CrRhPd2 (space group P4/mmm) by r²SCAN -> volume of the conventional unit cell (4 atoms) 57.44 Å³, volume per atom 14.36 Å³
SiGe (space group I-4m2) by GGA-PBEsol -> volume of the conventional unit cell (4 atoms) 69.11 Å³
W4Mo3 (space group Fmm2) by GGA-PBEsol -> volume of the conventional unit cell 435.9 Å³, number of atoms in the cell 28
SrCaAl2Si2O8F2 (space group C2) by r2SCAN+D3(BJ)-ATM -> volume of the conventional unit cell 352.2 Å³, number of formula units Z 2
LaFeCuAl5 (space group Imm2) by MACE-MPA-0 (machine-learned potential) -> volume of the conventional unit cell 279.3 Å³, number of atoms in the cell 16
Fe1 K2 O4 Tl1 (space group I4̄) by N12 (remark: not the ground state) -> volume of the conventional unit cell (16 atoms) 280.5 Å³
Al2 Ga1 In1 P4 (space group R3m) by PBE+D3(BJ) -> volume of the conventional unit cell (hexagonal axes) 517.8 Å³, number of formula units Z 3
Ge1 Ru4 Ti1 Zn2 (space group P4/mmm) by PET-OMat-S (machine-learned potential) -> volume of the conventional unit cell 111.6 Å³, number of formula units Z 1
S1 Se3 Sn2 (space group P1̄) by r2SCAN+D3(BJ) -> volume of the conventional unit cell 310.6 Å³, number of formula units Z 2, volume per atom 25.89 Å³
Cu2 Ta1 Zr1 (space group P4mm) by EAM (force field) -> volume of the conventional unit cell (Z = 3) 184.2 Å³
4H-germanium by r2SCAN+rVV10 -> volume of the conventional unit cell 180.6 Å³, number of atoms in the cell 8, volume per atom 22.57 Å³
Ir1 Pt3 Rh4 (space group R3̄m) by r2SCAN+SOC -> volume of the conventional unit cell (hexagonal axes) 345.0 Å³, number of formula units Z 3
Au2 Si2 Y5 (space group Cmce) by r²SCAN -> volume of the conventional unit cell (Z = 4) 869.0 Å³
As2 Ga5 P2 Sb1 (space group R3m) by GFN1-xTB (tight binding) -> volume of the conventional unit cell (hexagonal axes) 728.3 Å³, number of formula units Z 3
Ga2 Pd4 Sr1 (space group P4₂/mnm) by r²SCAN -> volume of the conventional unit cell (14 atoms) 248.8 Å³
In2 S1 Se1 Te1 (space group Cc) by GGA-PBEsol -> volume of the conventional unit cell (20 atoms) 597.6 Å³, volume per atom 29.88 Å³